Calculated properties

Compound  Space group  System  Method  Remark  Energy of defect formation with the Fermi level at the gap centre [eV]
HfS₂  P6₃/mmc  hydrogen interstitial, in the growth that favours it most  r²SCAN+rVV10 with HSE06 band edges  -  0.73
CaCuAs  P6₃/mmc  oxygen replacing arsenic, in the growth that favours it most  r²SCAN with HSE06 band edges  further charges may be stable  3.80
Ag₂CdSiSe₄  I-42m  strontium replacing silver, in the growth that favours it most  r²SCAN+rVV10 with HSE06 band edges  -  1.32
Ca₂ZrO₄  Pbam  promethium replacing calcium, in the growth that favours it most  r²SCAN with HSE06 band edges  further charges may be stable  -1.61
WMoSe4  P-6m2  interstitial H, in the growth that favours it most  r²SCAN+rVV10 with HSE06 band edges  further charges may be stable  1.61
SrY₂Si₃O₁₀  P-1  lanthanum replacing strontium, in the growth that favours it most  r²SCAN with HSE06 band edges  further charges may be stable  -0.72
Rh₂O₃(II)  -  missing oxygen atom, site 4c at 0 0.55 0.25, in the growth that favours it most  r²SCAN with HSE06 band edges  further charges may be stable  1.41
Sr₂Pt(OH)₈  P2₁/c  lithium replacing strontium, in the growth that favours it most  r²SCAN with HSE06 band edges  further charges may be stable  0.87
Nb₂NiRuSn₂  I-42d  indium replacing tin, in the growth that favours it most  r²SCAN with HSE06 band edges  -  0.77
olivine-type Mg₂SiS₄  -  lithium replacing magnesium, site 4c at 0.23 0.25 0.49, in the growth that favours it most  r²SCAN with HSE06 band edges  -  -0.23
zincblende InAs  F-43m  calcium replacing indium, in the growth that favours it most  r²SCAN+rVV10 with HSE06 band edges  -  1.78
Nb₃TeI₇  P3m1  bromine replacing iodine, site 3d at 0.83 0.17 0.74, in equilibrium with the phases into which the crystal would decompose  r²SCAN+rVV10 with HSE06 band edges  -  0.02
DyBi₂O₄I  P4/mmm  missing bismuth atom, in the growth that favours it most  r²SCAN with HSE06 band edges  further charges may be stable  2.80
In2Ta3Cl9  C2/m  In vacancy, in the growth that favours it most  r²SCAN+rVV10 with HSE06 band edges  further charges may be stable  -0.34
ScTiSbO₆  P-31c  magnesium replacing scandium, in the growth that favours it most  r²SCAN with HSE06 band edges  -  0.69
Tl₄SiS₄  Cc  oxygen replacing sulfur, site 4a at 0.47 0.06 0.62, in the growth that favours it most  r²SCAN+rVV10 with HSE06 band edges  further charges may be stable  1.05